{"compound": "Cs2SrMnBr6", "space_group": "P-3m1", "system": "(10-10) surface, 13.3 Å film", "method": "PET-OMat-S (machine-learned potential)", "surface formation energy [J m⁻²]": 0.04}
{"compound": "trigonal CsTh2As2P(01-13) slab", "space_group": "P3m1", "method": "r²SCAN+rVV10", "surface formation energy [J m⁻²]": 0.73}
{"compound": "Sr(NO3)2", "space_group": "Pa-3", "system": "(111) surface", "method": "PBEsol", "surface formation energy [J m⁻²]": 0.20}
{"compound": "Zr2N", "space_group": "I41/amd", "system": "(001) surface", "method": "r²SCAN+rVV10", "surface formation energy [J m⁻²]": 2.06}
{"compound": "Mg3Ga", "space_group": "P-6m2", "system": "(11-20) surface, 9.5 Å film", "method": "r²SCAN", "surface formation energy [J m⁻²]": 0.76}
{"compound": "tetragonal TaMn(101) slab", "space_group": "P4/nmm", "method": "r²SCAN", "surface formation energy [J m⁻²]": 2.49}
{"compound": "Sr2ZrNb4O9", "space_group": "P4/mmm", "system": "(100) surface", "method": "r²SCAN", "surface formation energy [J m⁻²]": 1.34}
{"compound": "orthorhombic Hf3PtN(120) slab", "space_group": "Pnma", "method": "r²SCAN", "surface formation energy [J m⁻²]": 2.28}